DFT results

DFT-r2SCAN run on Ca₂PdPt₃Sb₄ (P-4m2) finished: dip position in the reflection spectrum = 490 nm, R_min at the reflectivity dip = 34 %